DFT results

SrCu2Se2 [C2/c] / PET-OMat-S (machine-learned potential) / Hill-averaged shear modulus G_H: 15.00 GPa / Hill Young's modulus E_H: 40.59 GPa / Voigt-Reuss-Hill Poisson ratio ν_VRH: 0.353 / longitudinal sound speed in the polycrystalline material: 3.538 km/s / S-wave velocity of the polycrystalline material: 1.685 km/s / θ_D from elastic constants: 197.2 K
Cs2LiAg3F6 [C2], on the lattice of Cs2Na3LiF6 / DFT (PBEsol) (remark: without LO-TO splitting) / maximum zone-center phonon frequency (no LO-TO splitting): 480 cm^-1
Cr(PO4)F [C2/c] / r²SCAN + SOC / magnetocrystalline anisotropy energy per unit volume: 0.036 MJ/m³ / magnetic anisotropy ΔE: 0.018 meV per magnetic atom / net spin magnetization: 0.29 T
AuPSe [Pca21] / r²SCAN+rVV10 / energy above the convex hull: 61 meV/atom / cohesive energy (E_coh): 3.40 eV atom⁻¹ / crystal density: 7.70 g/cm3 / formation energy per atom including spin-orbit coupling: -0.055 eV atom⁻¹
layered LiRhO2 / DFT (r2SCAN) / √⟨u²⟩ per Cartesian component for Li at 298 K: 0.145 angstrom / √⟨u²⟩ per Cartesian component for Rh at 298 K: 0.059 angstrom / √⟨u²⟩ per Cartesian component for O at 298 K: 0.076 angstrom
Sr2Pd4Al3 [Cmce] / DFT (r2SCAN) / ρλ along the worst axis: 26.6 ×10⁻¹⁶ Ω m²
ordered Mg0.75Cd0.25Te [P-43m], Nd dopant on a Cd site, in the growth that favours it most / r²SCAN+rVV10 with HSE06 band edges (remark: further charges may be stable) / energy of formation for net charge +1 with the electron chemical potential at the VBM: -0.13 eV / energy of formation for net charge 0 with the electron chemical potential at the VBM: 2.37 eV / energy of formation for net charge -1 with the electron chemical potential at the VBM: 5.56 eV
Ru7IrO16 [Immm] / DFT (r2SCAN) / theoretical band gap: 0.00 eV